Simulation summary

With r²SCAN+rVV10, we obtain for Ge1 Nb1 Te1 [P4/nmm, No. 129] a convex hull distance ΔE_hull of 59 meV atom⁻¹, a cohesive energy Ec of 4.88 eV per atom, an electronic DOS g(EF) of 0.48 per eV per atom, a bare electronic specific heat coefficient γ of 3.36 mJ/(mol K²), a ρ of 7.41 g/cm3 and an E_form (SOC) of -0.433 eV per atom.
With r2SCAN, we obtain for Sn1 Zn11 [I4_1/amd, No. 141] a convex hull distance ΔE_hull of 61 meV atom⁻¹, a cohesive energy Ec of 1.56 eV per atom, an electronic DOS g(EF) of 0.21 per eV per atom, a bare electronic specific heat coefficient γ of 6.0 mJ/(mol K²), a ρ of 7.36 g/cm3 and an E_form (SOC) of 0.062 eV per atom.